LaTaN2Se [P4mm], temperature: 300
functional: Boltzmann equation in PET-MAD, on a structure that the potential relaxed and DFT didn't
average κL at room temperature (MLIP, BTE): 8.49 W m-1 K-1
highest principal lattice thermal conductivity at room temperature from the Peierls–Boltzmann equation with a machine-learned force field: 11.20 W m-1 K-1
min. principal κL (300 K, BTE, MLIP): 3.08 W m-1 K-1
ratio of κL along the most conductive direction to that along the least conductive at room temperature (Boltzmann transport, ML interatomic potential): 3.64
Tr(κL)/3 of the isotope-pure crystal at room temperature from the phonon Boltzmann equation with an ML interatomic potential: 8.59 W m-1 K-1
mean relative phonon linewidth at room temperature (BTE, machine-learning potential): 2.0 %